First-principles data

Within r²SCAN, Fr2AsOF5 in #107 is found to have a unit cell volume (Z = 2) of 392.5 Å³ and a volume per atom of 21.81 Å³. Y2CrPt3Si4 in #115 was studied in r²SCAN, where its unit cell volume equals 170.6 Å³, its number of formula units Z equals 1 and its volume per atom equals 17.06 Å³.